DFT results

1. Fd-3m Ge (111) with an I4/mmm Ca4Sb2O (001) overlayer: r2SCAN+rVV10 with HSE06 band edges VBO (Ca4Sb2O − Ge) -1.11 eV, CBO (Ca4Sb2O − Ge) -0.415 eV
2. F-43m HfPdSn(110) on P42/mnm MgF2(100): r2SCAN+rVV10 with HSE06 band edges VBO (HfPdSn − MgF2) 6.75 eV, CBO (HfPdSn − MgF2) -2.30 eV
3. P-4m2 AlGaAs2 (100) [zincblende (110)] with a F-43m ZnSe (110) overlayer: r2SCAN+rVV10 with HSE06 band edges VBO (ZnSe − AlGaAs2) -0.869 eV, CBO (ZnSe − AlGaAs2) -0.277 eV
4. Aea2 Si2CN4(100) on I-42d AgInTe2(001): r2SCAN+rVV10 with HSE06 band edges VBO (Si2CN4 − AgInTe2) -2.08 eV, CBO (Si2CN4 − AgInTe2) 2.90 eV
5. P6_3/mmc BaAgSb (10-10) with an I4_1/amd ZrSiO4 (110) overlayer: r2SCAN+rVV10 with HSE06 band edges VBO (ZrSiO4 − BaAgSb) -5.52 eV, CBO (ZrSiO4 − BaAgSb) 0.62 eV
6. P4/nmm WO3(001) on I-4 Cu2ZnSnS4(100): r2SCAN+rVV10 with HSE06 band edges VBO (WO3 − Cu2ZnSnS4) -1.65 eV, CBO (WO3 − Cu2ZnSnS4) -1.32 eV
7. F-43m InP (110) with a Pbcn CaB2O4 (001) overlayer: r2SCAN+rVV10 with HSE06 band edges VBO (CaB2O4 − InP) -2.50 eV, CBO (CaB2O4 − InP) 3.34 eV
8. Fd-3m La2Hf2O7 (110) with a P31c Si3N4 (10-10) overlayer: r2SCAN+rVV10 with HSE06 band edges VBO (Si3N4 − La2Hf2O7) 0.84 eV, CBO (Si3N4 − La2Hf2O7) 1.08 eV